Calculated properties

r2SCAN predicts that rhombohedral Ca₃Ag₄ZnAs₄S₁₂ in R3, No. 146 has a conventional cell volume (hexagonal axes) of 1825 Å³ and a number of formula units Z of 3. r2SCAN+rVV10 predicts that triclinic Li₂(NH₃)₈Te₂ in P1̄, No. 2 has a conventional cell volume of 357.1 Å³, a number of atoms in the cell of 36 and a volume per atom of 9.920 Å³.